Computed values

| Crystal | Space group | Theory | Remark | Result |
|---|---|---|---|---|
| NbPt2Zn | P4/mmm | r²SCAN | - | net moment 0.00 μB/formula unit |
| MnGeO4 | C2/m | MS0 | another spin order may be lower | total magnetic moment per formula unit 3.0 μB |